First-principles data

formula  space group  functional  modulus of elasticity in shear [GPa]  Young's modulus [GPa]
MgHg2Te3  Cc  r2SCAN  14  37